{"compound": "cubic TaAs", "space_group": "#216", "method": "DFT (PBE)", "unit cell volume [Å³]": 195.8, "number of atoms in the cell": 8}
{"compound": "zinc-blende InP", "space_group": "F-43m", "method": "PET-MAD-S 1.6 (machine-learned potential)", "cell volume V (Z = 4) [Å³]": 205.8, "volume per atom [Å³]": 25.72}
{"compound": "monoclinic In3GaSb4", "space_group": "#6", "method": "DFT-LDA", "unit cell volume [Å³]": 257.5, "number of atoms in the cell": 8}
{"compound": "orthorhombic MgSiSbP", "space_group": "#24", "method": "r2SCAN meta-GGA", "unit cell volume [Å³]": 400.0, "number of formula units Z": 4}
{"compound": "hexagonal NbNiSi", "space_group": "#189", "method": "r2SCAN meta-GGA", "volume of the unit cell [Å³]": 121.1, "number of atoms in the cell": 9}
{"compound": "rhombohedral Ga5AlP6", "space_group": "#146", "method": "DFT (PBEsol)", "unit cell volume (hexagonal axes) [Å³]": 725.7, "number of formula units Z": 3, "volume per atom [Å³]": 20.16}
{"compound": "monoclinic Sc4Pt2CuZn", "space_group": "#12", "method": "r2SCAN meta-GGA", "conventional cell volume (Z = 2) [Å³]": 281.9}
{"compound": "Sr2HfTiO6", "space_group": "I4/m", "method": "DFT (PBEsol)", "conventional cell volume [Å³]": 253.9, "number of formula units Z": 2}
{"compound": "monoclinic NbSBr2", "space_group": "#5", "method": "r²SCAN+D4", "conventional cell volume (Z = 4) [Å³]": 430.1}
{"compound": "C7H7NO4", "space_group": "Pna21", "method": "r²SCAN+rVV10", "volume of the unit cell [Å³]": 700.0, "number of atoms in the cell": 76, "volume per atom [Å³]": 9.210}
{"compound": "Zr2GeO2", "space_group": "P-1", "method": "r2SCAN meta-GGA", "unit cell volume (80 atoms) [Å³]": 1198}
{"compound": "tetragonal Ca4GeTe5", "space_group": "#139", "method": "PET-OMAD-S (machine-learned potential)", "cell volume V (20 atoms) [Å³]": 603.4, "volume per atom [Å³]": 30.17}
{"compound": "hexagonal HfGe", "space_group": "#194", "method": "r2SCAN meta-GGA", "unit cell volume (Z = 2) [Å³]": 78.62, "volume per atom [Å³]": 19.66}
{"compound": "fcc Cu", "method": "CHGNet 0.3.0 (machine-learned potential)", "volume of the unit cell (4 atoms) [Å³]": 47.31, "volume per atom [Å³]": 11.83}
{"compound": "CsCl-type LiHg", "space_group": "Pm-3m", "method": "DFT (PBE)", "unit cell volume [Å³]": 37.26, "number of atoms in the cell": 2}
{"compound": "B4NPAs2", "space_group": "R3m", "method": "r2SCAN meta-GGA", "conventional cell volume (hexagonal axes, Z = 3) [Å³]": 271.7, "volume per atom [Å³]": 11.32}
{"compound": "HoFe3B2", "space_group": "P6/mmm", "method": "r²SCAN+rVV10", "volume of the conventional unit cell (Z = 1) [Å³]": 69.00}
{"compound": "hexagonal Li2SeO", "space_group": "#186", "method": "DFT (PBE)", "cell volume (8 atoms) [Å³]": 112.5}
{"compound": "hexagonal La2IrPdP2", "space_group": "#187", "method": "r2SCAN meta-GGA", "cell volume V (6 atoms) [Å³]": 125.9}
{"compound": "FeNiTi2O6", "space_group": "R3", "method": "r2SCAN meta-GGA", "volume of the unit cell (hexagonal axes) [Å³]": 305.5, "number of atoms in the cell": 30, "volume per atom [Å³]": 10.18}
{"compound": "CuMgMnGaO4", "space_group": "I-4", "method": "HSEsol", "conventional cell volume [Å³]": 189.8, "number of formula units Z": 2}
{"compound": "orthorhombic Co2NbAl", "space_group": "#63", "method": "r2SCAN meta-GGA", "unit-cell volume (16 atoms) [Å³]": 210.7}
{"compound": "orthorhombic Ti3NiPd2Ge3", "space_group": "#38", "method": "r²SCAN+SOC", "cell volume V [Å³]": 268.6, "number of atoms in the cell": 18}
{"compound": "NaKSe", "space_group": "R-3m", "method": "SCAN0", "unit cell volume (hexagonal axes) [Å³]": 610.6, "number of formula units Z": 6, "volume per atom [Å³]": 33.92}
{"compound": "triclinic Al2TeS4", "space_group": "#2", "method": "r²SCAN+rVV10", "conventional cell volume [Å³]": 333.1, "number of formula units Z": 2}
{"compound": "tetragonal BaCu2GaS4", "space_group": "#121", "method": "SevenNet-0 (machine-learned potential)", "cell volume (16 atoms) [Å³]": 348.3, "volume per atom [Å³]": 21.77}
{"compound": "BaWF6", "space_group": "P312", "method": "r²SCAN+SOC", "unit cell volume (8 atoms) [Å³]": 154.4}
{"compound": "Y3Ge2Si2", "space_group": "C2/m", "method": "DFT (PBEsol)", "unit cell volume (Z = 2) [Å³]": 287.9, "volume per atom [Å³]": 20.57}
{"compound": "orthorhombic LiMgPO4", "space_group": "#62", "method": "HSE06 hybrid DFT", "unit cell volume (28 atoms) [Å³]": 280.3, "volume per atom [Å³]": 10.01}
{"compound": "trigonal Li2MgCr2O8", "space_group": "#147", "method": "r2SCAN meta-GGA", "volume of the unit cell [Å³]": 162.0, "number of atoms in the cell": 13}
{"compound": "rhombohedral Ga4B3N6As", "space_group": "#160", "method": "r2SCAN meta-GGA", "cell volume (hexagonal axes) [Å³]": 429.6, "number of formula units Z": 3}
{"compound": "cubic NbRu2", "space_group": "#227", "method": "SCAN", "unit cell volume [Å³]": 365.7, "number of atoms in the cell": 24, "volume per atom [Å³]": 15.24}